{"compound": "alpha-beryllium oxide", "system": "C_O center", "method": "HSE06 hybrid DFT", "ZPL for capture of a valence-band hole (initial charge state -2) [eV]": 5.01, "relaxation energy for hole capture in charge state -2 [eV]": 1.29, "mean energy of the phonons coupled to hole capture by a centre of charge -2 [meV]": 117, "HR factor S, lower limit (h⁺ capture, charge state -2)": 11.0, "classical barrier for nonradiative hole capture in charge state -2 [eV]": 2.69, "emission maximum assuming radiative hole capture by a center of charge -2 [eV]": 3.72}
{"compound": "orthorhombic Ag2S2SnTe", "space_group": "Cmc21", "method": "r²SCAN+SOC", "remark": "The undoped crystal's own electrons and holes change the coefficient by 10 μV/K or more up to 10¹⁸ per cm³ at 600 K and up to 10¹⁹ at 900 K, and the second set's often at heavier doping and lower temperature too. Those values, of which some even have their sign reversed, hang on the gap, and on giving electrons and holes the same relaxation time. r2SCAN usually makes a gap too narrow. HSE06 gives these bands a gap of 1.06 eV", "electrical conductivity per relaxation time σ/τ of the undoped material at 300 K [×10¹⁸ per Ω m s]": 5.5e-05, "electrical conductivity per relaxation time σ/τ of the undoped material at 600 K [×10¹⁸ per Ω m s]": 0.027, "electrical conductivity per relaxation time σ/τ of the undoped material at 900 K [×10¹⁸ per Ω m s]": 0.26}
{"compound": "Ca3Si9B36C", "space_group": "R3m", "method": "r2SCAN meta-GGA", "per-atom electron population of the occupied Si(3p) states": 2.7, "centroid of the occupied Si 3p PDOS (E_VBM = 0) [eV]": -3.01, "per-atom electron population of the occupied B(2p) states": 2.4, "per-atom electron population of the occupied C(2p) states": 3.5, "centroid of the occupied C 2p PDOS (E_VBM = 0) [eV]": -3.45}
{"compound": "monoclinic Ba2Bi2Ge", "space_group": "P21/c", "method": "r²SCAN+rVV10 shifted to the HSE06 gap", "static refractive index n(0)": 3.76, "electronic part of the relative permittivity (ε_el)": 14.1, "n(589 nm)": 3.49, "long-wavelength refractive-index anisotropy": 0.548, "birefringence at a wavelength of 589 nm": 0.145, "E_onset (direct absorption, α = 1/μm) [eV]": 0.89}